r2SCAN+rVV10 predicts that Sc2Sb (P4/nmm, tetragonal) (remark: the magnetic order is undecided) has a largest site-resolved magnetic moment of 0.31 μB, a volume magnetization μ0M of 0.07 T, an absolute DOS spin polarization at EF of 11 % and a ferromagnetic stabilization energy relative to the lowest competing magnetic order of 2 meV per magnetic atom.